| Crystal | Symmetry | Method | Result |
|---|---|---|---|
| tetragonal LiGaS2 | I-42d | DFT-r2SCAN | conventional cell volume 319.6 Å³; number of atoms in the cell 16 |
| γ-CuTi-type ZrAg | - | rVV10 | conventional cell volume (4 atoms) 82.46 Å³ |
| Ba7Cu24SnO32 | Fmm2 | r²SCAN+U | conventional cell volume (256 atoms) 3832 Å³ |
| tetragonal Cs2InH4F | P4/mmm | DFT-HSE06 | conventional cell volume (Z = 1) 185.9 Å³ |
| cubic LiPt3 | Pm-3m | SCAN | conventional cell volume 55.15 Å³; number of atoms in the cell 4 |
| NbRh | P2/m | DFT-PBEsol | conventional cell volume (Z = 3) 92.18 Å³; volume per atom 15.36 Å³ |
| tetragonal PtBe7Sn8As16 | I-4 | r²SCANh | conventional cell volume (64 atoms) 1436 Å³ |
| monoclinic Ag3SnSb | P21/m | PET-OMat-S (machine-learned potential) | conventional cell volume (10 atoms) 221.0 Å³; volume per atom 22.10 Å³ |
| trigonal Ti2SnO6 | P-31m | DFT-PBEsol | conventional cell volume 96.52 Å³; number of formula units Z 1 |
| tetragonal C5HfN8 | I-4 | PET-OMat-S (machine-learned potential) | conventional cell volume (28 atoms) 255.6 Å³; volume per atom 9.128 Å³ |
| tetragonal K5Ba2Sb3 | I4/mmm | DFT-PBEsol | conventional cell volume (Z = 2) 857.5 Å³ |
| orthorhombic Te | P212121 | r²SCAN+D3(BJ) | conventional cell volume 544.1 Å³; number of atoms in the cell 16; volume per atom 34.01 Å³ |
| trigonal ordered Ge0.25Si0.75O2 | P3221 | DFT-r2SCAN | conventional cell volume 461.9 Å³; number of atoms in the cell 36 |
| Sc3Ir2Mg3 | P-62m | DFT-HSE06 | conventional cell volume (8 atoms) 158.1 Å³ |
| orthorhombic HfTiSi2 | Pmn21 | DFT-PBEsol | conventional cell volume 125.5 Å³; number of formula units Z 2 |
| trigonal Cs2LiCoF6 | P-3m1 | PBE+U | conventional cell volume 179.0 Å³; number of formula units Z 1; volume per atom 17.90 Å³ |